First-principles data

* Zr2TeSe (Pmc21, no. 26): DFT (r2SCAN) cell volume V 183.4 Å³, number of formula units Z 2
* Rh2Pd6ZnIn7 (P4/mmm): r²SCAN+rVV10 cell volume V (Z = 1) 264.3 Å³
* NaGaH2 (sodium gallium hydride) (Cmcm, no. 63): DFT (r2SCAN) cell volume V 229.4 Å³, number of formula units Z 4, volume per atom 14.34 Å³
* cubic TiBaO3: DFT (PBEsol) cell volume V 63.86 Å³, number of formula units Z 1, volume per atom 12.77 Å³
* wolframite WNiO4: PET-OMATPES (a learned potential that was trained on r²SCAN), at its own relaxed structure and not DFT's cell volume V 127.4 Å³, number of atoms in the cell 12
* In3GaAs4 (P-43m): SevenNet-0 (machine-learned potential) cell volume V (8 atoms) 225.2 Å³
* Ba6Ni5O16 (barium nickel oxide) (Cm, no. 8): r²SCAN+U cell volume V 789.5 Å³, number of formula units Z 2
* Tl2AgBiCl6 (thallium silver bismuth chloride) (Fm-3m, no. 225): DFT (r2SCAN) cell volume V (40 atoms) 1212 Å³
* B2 PtSc (Pm-3m, no. 221): DFT (PBEsol) cell volume V (2 atoms) 34.72 Å³, volume per atom 17.36 Å³
* Ga3P2As (P3m1, no. 156): DFT (PBEsol) cell volume V 125.5 Å³, number of formula units Z 1
* Y2IrIn intermetallic (P4/mmm, no. 123): r²SCAN+rVV10+SOC cell volume V (4 atoms) 92.43 Å³, volume per atom 23.11 Å³
* Tl4SbBi3 (P-43m, no. 215): DFT (LDA) cell volume V (8 atoms) 300.5 Å³
* NaYF4 (sodium yttrium fluoride) (R-3m, no. 166): PET-MAD-S 1.6 (machine-learned potential) cell volume V (hexagonal axes) 248.6 Å³, number of atoms in the cell 18
* AgAl3As2Te2 (P-4m2): SCAN+rVV10 cell volume V 209.1 Å³, number of formula units Z 1
* AlGeO3 (P-31m, no. 162): DFT (LDA) cell volume V (Z = 2) 112.6 Å³, volume per atom 11.26 Å³
* CsRb3Li2In2Cl12 (R3m): vdW-DF cell volume V (hexagonal axes) 1769 Å³, number of formula units Z 3, volume per atom 29.48 Å³
* Hg4ZnS5 (R3m): r²SCAN+rVV10 cell volume V (hexagonal axes, 30 atoms) 728.1 Å³
* Zn3Ni36VO40 (zinc nickel vanadium oxide) (P-1, no. 2): hybrid DFT (HSE06) cell volume V (80 atoms) 734.4 Å³, volume per atom 9.180 Å³
* Re3Si (rhenium silicide) (Fm-3m, no. 225): DFT (LDA) cell volume V (16 atoms) 219.7 Å³
* WCu2Al (P4/mmm): hybrid DFT (HSE06) cell volume V (4 atoms) 52.80 Å³
* Sn2Si3Ge5 (C2, no. 5): GFN1-xTB (tight binding) cell volume V 494.2 Å³, number of atoms in the cell 20
* LiOH (P4/nmm): r²SCAN+D3(BJ) cell volume V 50.02 Å³, number of formula units Z 2
* ZnMoN2 (zinc molybdenum nitride) (P3m1, no. 156): DFT (PBEsol) cell volume V (Z = 4) 157.4 Å³
* WSeS (P-6m2, no. 187): r²SCAN+rVV10 cell volume V (6 atoms) 117.8 Å³